Within PBEsol, Al2PSb (space group R3m) is found to have a unit-cell volume (hexagonal axes) of 301.5 Å³ and a number of atoms in the cell of 12.
Within PBEsol, AgBGeO₄ (space group I4̄) is found to have a unit-cell volume (14 atoms) of 161.5 Å³.
Ir₂AlGe₂ (space group P3̄m1) was studied in PBEsol, where its unit-cell volume (Z = 1) equals 78.85 Å³ and its volume per atom equals 15.77 Å³.
Within PBE+D3(BJ), BiSbTe3 (space group C2/m) is found to have a unit-cell volume of 648.0 Å³ and a number of atoms in the cell of 20.
Na₂GeBr₃Cl₂I (space group Cm) was studied in PBEsol, where its unit-cell volume (18 atoms) equals 530.9 Å³ and its volume per atom equals 29.49 Å³.
Mg₄PdPt₂ (space group R3̄m) was studied in PBEsol, where its unit-cell volume (hexagonal axes, Z = 3) equals 363.8 Å³.
Cs4AlGa3H8 (space group Cm) was studied in HSE06, where its unit-cell volume equals 742.9 Å³, its number of formula units Z equals 2 and its volume per atom equals 23.22 Å³.
Within r2SCAN, Na₃TaO₄ (space group P4₁22) is found to have a unit-cell volume (32 atoms) of 384.6 Å³.
Within r2SCAN+D3(BJ), RbBe₂BO₃F₂ (space group R32) is found to have a unit-cell volume (hexagonal axes) of 326.8 Å³ and a number of atoms in the cell of 27.
Within r2SCAN, CuRu₂S₂Cl (space group I4/mmm) is found to have a unit-cell volume (Z = 2) of 208.9 Å³.
Within PBEsol, As (space group Pm-3m) is found to have a unit-cell volume of 19.57 Å³, a number of atoms in the cell of 1 and a volume per atom of 19.57 Å³.
Within PBEsol, TiGa₇ (space group Fm3̄m) is found to have a unit-cell volume (32 atoms) of 529.8 Å³.